Computed values

strontium scandate (C2/c, no. 15)
functional: r²SCAN
electron effective mass m*: 3.50 m_0

Cs2PbI4 (C2/m, no. 12)
functional: r2SCAN+rVV10
electron effective mass m*: 0.57 m_0

CsCdFe2Cl8 (P-1, no. 2)
functional: r2SCAN+U+rVV10
electron effective mass m*: 26.00 m_0

Rb2InScS4 (P2/m, no. 10)
functional: mBEEF
electron effective mass m*: 0.48 m_0